First-principles data

Compound	System	Theory	Electron work function [eV]
Zr2Sn	film, in (100) orientation,, roughly 8 angstroms thick	WC	3.79